[HSE06] LaAgIn2 [R3m, No. 160]: volume = 25.3 A^3/atom
[r2SCAN] Ni7Ga3 [C2/m, No. 12] (remark: the magnetic order is undecided): magnetic moment = 0.00 Bohr magnetons per atom
[r2SCAN+rVV10] MoO2F [P4/mbm, No. 127]: max. atomic moment = 0.27 μ_B, magnetisation μ0M = 0.00 T, abs(P(EF)) = 0.00 %, magnetic energy difference ΔE = E_other − EFM (lowest-energy other order) = -9 meV per magnetic atom
[r2SCAN] Al2SnO(BO3)2 [R32, No. 155]: heat of formation = -2.60 eV per atom